DFT results

DFT-PBE predicts that In3Cu5O4 [C2] has a unit cell volume of 425.4 Å³ and a number of atoms in the cell of 24.
hybrid DFT (HSE06) predicts that Mg2Si [Fm-3m] has a unit cell volume (Z = 4) of 253.5 Å³.
hybrid DFT (HSE06) gives TlAlPAs [Cc] a cell volume (16 atoms) of 396.8 Å³.
DFT-PBEsol gives VCuBr₂F [P2/m] a volume of the conventional unit cell (Z = 1) of 98.05 Å³.
DFT (r2SCAN) predicts that ZnGe₂Se [R3m] has a unit cell volume (hexagonal axes, Z = 3) of 276.4 Å³.
PET-MAD-S 1.6 (machine-learned potential) gives Ta [Im-3m] a conventional cell volume (2 atoms) of 36.25 Å³.
DFT (r2SCAN) predicts that Sc₂FeCu [P4/mmm] has a unit cell volume (Z = 1) of 67.24 Å³.
PET-OMat-S (machine-learned potential) gives V2Co [P-3m1] a unit cell volume of 74.14 Å³ and a number of atoms in the cell of 6.
GFN1-xTB (tight binding) predicts that IrRu₆ [R-3m] has a unit cell volume (hexagonal axes, Z = 3) of 297.9 Å³.
DFT (r2SCAN) gives LiEu₂Al(CN₂)₄ [C2/c] a cell volume (Z = 4) of 887.0 Å³.
DFT (LDA) gives CuScO2 [C2/m] a volume of the conventional unit cell (8 atoms) of 97.03 Å³.
DFT (r2SCAN) gives BiBTeO₅ [P-1] a cell volume V of 237.4 Å³ and a number of formula units Z of 2.
DFT (r2SCAN) gives Ag₃Sn₄ [R-3m] a cell volume V (hexagonal axes, Z = 3) of 506.3 Å³ and a volume per atom of 24.11 Å³.
hybrid DFT (HSE06) predicts that Ta₃MoCo₂ [Fmm2] has a conventional cell volume of 356.0 Å³ and a number of formula units Z of 4.
EAM (force field) gives ZrTiAg₈ [C2/m] a volume of the unit cell (20 atoms) of 355.2 Å³ and a volume per atom of 17.76 Å³.
DFT (r2SCAN) predicts that Sr15Ge16IrO48 [I-42m] has a cell volume V of 1758 Å³ and a number of formula units Z of 2.